First-principles data

r²SCAN predicts that BaIrIn2 (space group Cmcm) has an electron phonon coupling lambda of 0.42, a three lowest branches share of lambda of 27 %, a superconducting temperature of 0.23 K, a superconducting temperature anisotropic of 0.28 K, a superconducting temperature by McMillan's formula of 0.27 K and a superconducting temperature by Allen and Dynes formula of 0.28 K. r²SCAN predicts that A15 Mo3Ga (space group Pm-3n) has an electron phonon coupling lambda of 0.42, a three lowest branches share of lambda of 11 %, a superconducting temperature of 0.68 K, a superconducting temperature anisotropic of 0.70 K, a superconducting temperature by McMillan's formula of 0.75 K and a superconducting temperature by Allen and Dynes formula of 0.76 K. In the lab, Mo3Ga (Pm-3n) shows a superconducting temperature of 0.76 K (A15, highest reported, composition may deviate from 3:1). GGA-PBEsol predicts that Ni3Pt (space group I4/mmm) has an electron phonon coupling lambda (carriers by spin, minority) of 0.42 and a transport electron phonon coupling (carriers by spin, minority) of 0.47. PBEsol with spin–orbit coupling predicts that Pt5SnP (space group P4/mmm) has an electron phonon coupling lambda of 0.44, a three lowest branches share of lambda of 38 %, a superconducting temperature of 0.30 K, a superconducting temperature anisotropic of 0.31 K, a superconducting temperature by McMillan's formula of 0.37 K and a superconducting temperature by Allen and Dynes formula of 0.37 K.